Compound, Symmetry, Case, Functional, Remark, Result
triclinic CdC₂O₂N₂H₆I₂, "P1̄, no. 2", -, r2SCAN+rVV10 and r2SCAN, -, electron Frohlich coupling 4.48; electron polaron binding 132 meV; mean longitudinal polar phonon 27 meV
orthorhombic Tl₂PbCu(NO₂)₆, "Fmmm, no. 69", -, r²SCAN, -, vibrational free energy (50 K) 79 meV/atom; vibrational free energy (100 K) 75 meV/atom; vibrational free energy (200 K) 57 meV/atom; vibrational free energy (298 K) 31 meV/atom; vibrational free energy (600 K) -82 meV/atom; vibrational free energy (1000 K) -283 meV/atom
tetragonal La₂PdAg₃Sn₄, "P4̄m2, no. 115", -, r²SCAN, -, permittivity at 633 nm (ε1) -3.2; permittivity at 633 nm (ε2) 17
Si53As, F-43m, -, HSE, -, volume 20.1 Å³ per atom
orthorhombic LaSn₂, "Cmcm, no. 63", -, r²SCAN, -, elastic constant (C11) 91.7 GPa; elastic constant (C12) 47.7 GPa; elastic constant (C13) 44.4 GPa; elastic constant (C22) 45.9 GPa; elastic constant (C23) 37.8 GPa; elastic constant (C33) 105 GPa
PdSb₂ contact to 4H-SiC (0001̄), -, -, r2SCAN with HSE06 band edges, this method failed its lab check, electron barrier 1.60 eV; hole barrier 1.53 eV
orthorhombic SrAlGaS₂Se₂, "Ama2, no. 40", -, PET-OMat-S (machine-learned potential), -, volume 26.1 Å³ per atom
hexagonal DyCd₂, "P6/mmm, no. 191", -, r²SCAN, -, resistivity times mean free path along worst axis 15.1 ×10⁻¹⁶ Ω m²
orthorhombic Sr₄AuAg₃, "Pmm2, no. 25", with the lattice vectors of Sr₄AuZn₃, r2SCAN+rVV10, -, density of states within about 0.2 eV of the Fermi level 0.581 states/eV per atom
silicon (Si), -, complex of the silicon self-interstitial and substitutional boron, r²SCAN, -, metastable transition level above valence band (+1/0) 0.70 eV; metastable transition level above valence band (0/-1) 0.59 eV
hexagonal ScCo₆Ge₄Si₂, "P6/mmm, no. 191", -, r²SCAN, -, unscreened plasma energy of free electrons 3.44 eV; least unscreened plasma energy over polarisations 2.01 eV; lowest plasmon 19.92 eV; sunlight absorbed by an opaque piece 47 %; daylight through a 10 nm film 35 %; width of hyperbolic range 0.24 eV
tetragonal Sc₃PdN, "I4/mcm, no. 140", -, MACE-MPA-0 (machine-learned potential), -, volume 16.8 Å³ per atom
CuAu-I-type Ga₂SbAs, -, arsenic self-interstitial, r2SCAN+rVV10 with HSE06 band edges, -, transition level above valence band (0/-1) 0.34 eV; transition level below conduction band (0/-1) 0.33 eV
rhombohedral GdCuO₂, "R3̄m, no. 166", temp. 300 K, r²SCAN, -, frequency below which heat is carried (50%) 45 cm-1; frequency below which heat is carried (90%) 114 cm-1
tetragonal ScHfAl, "I4mm, no. 107", -, r²SCAN, -, wavelength (dip in reflectance) 430 nm; reflectance (dip in reflectance) 47 %
tetragonal RbK₂CdH₅, "I4/mcm, no. 140", -, r²SCAN, -, hole mass (in the ab plane) 4.3 m_e; hole mass (along c) 1.2 m_e
cubic LiPdBe₄, "F4̄3m, no. 216", -, r²SCAN, -, shear modulus 80 GPa; Young's modulus 195 GPa
monoclinic La₂RuSi₂, "C2/m, no. 12", -, r²SCAN, -, density 6.30 g/cm³
monoclinic Mo₂SSeTe₂, "Cm, no. 8", "two-dimensional structure, 4-layer", r2SCAN+D3(BJ), -, hole mass (harmonic mean over directions) 1.681 m_e
NiAs-type PtSn, "P6₃/mmc, no. 194", -, AM05, -, density of states within about 0.2 eV of the Fermi level 0.363 states/eV per atom; mean Fermi velocity 9.737 10⁵ m/s
HgSb2S4, C2/m, -, r2SCAN+rVV10, -, formation energy -0.29 eV per atom
monoclinic Y₂Mo₄O₁₅, "P2₁/c, no. 14", antisite molybdenum on the yttrium sublattice, r2SCAN with HSE06 band edges, further charges may be stable, zero phonon line (electron capture at charge +2) 2.49 eV; relaxation energy (electron capture at charge +2) 0.67 eV; mean phonon energy (electron capture at charge +2) 90 meV; lower bound on the Huang Rhys factor (electron capture at charge +2) 7.4; classical barrier to nonradiative capture (electron capture at charge +2) 1.25 eV; emission peak if radiative (electron capture at charge +2) 1.83 eV
Ca₀.₉Sr₀.₁MoO₄, "I4₁/a, no. 88", substitutionally disordered alloy, HSE, -, calculated band gap 4.92 eV
Ba2Pt6GaB, R-3m, -, r²SCAN, -, states at the Fermi level 0.39 per eV per atom